r2SCAN meta-GGA predicts that Mg₂GaSi (magnesium gallium silicide) in P2₁/m has an interband contribution to ε2 at 0.5 eV of 6.2, an interband contribution to ε2 at 0.75 eV of 6.8, an interband contribution to ε2 at 1 eV of 5.3, an interband contribution to ε2 at 1.25 eV of 5.8, an interband contribution to ε2 at 1.5 eV of 7.9 and an interband contribution to ε2 at 2 eV of 15.

r2SCAN+U gives LiMnO(AsO₄) in P-1 (at 600 K) a cubic anharmonic force as a percentage of the harmonic force at classical thermal displacements of 22, a 100 × τ_4ph⁻¹/τ_total⁻¹ for heat-carrying modes of 19 and an off-diagonal contribution to lattice thermal conductivity in percent of 24.